Calculated properties

formula  space group  system  method  median heat-carrier MFP [nm]  v_median of heat-carrying phonons [km/s]  thermal-conductivity-weighted median phonon lifetime [ps]
SmVO4  I41/amd  at 600 K  r2SCAN  19  3.3  5.3
SiSe2  P21/c, monoclinic  600 K  r²SCAN+rVV10  11  1.5  6.1